Calculated properties

r2SCAN+rVV10 run on C16H12CoO6 [P21/c] finished: elastic constant C44 = 24.0 GPa, elastic constant C55 = 20.4 GPa, elastic constant C66 = 14.9 GPa, elastic constant C15 = 39.0 GPa, elastic constant C25 = 11.6 GPa, elastic constant C35 = 20.0 GPa